Compound; Symmetry; Case; Functional; Surface ionization potential (IP) [eV]
Ba3Sr3As2P4; P-62m; (11-20) surface, ending in half a plane of Sr over 2 Ba, from the bulk band edges; r2SCAN+rVV10; 2.7
monoclinic Y4TiO4Se4(010) surface; C2/m; terminated by Se (out of Y4TiO4Se4) over Y4TiO4Se3 (out of Y4TiO4Se4) and Y4TiO4Se4, from the bulk band edges; r²SCAN; 5.8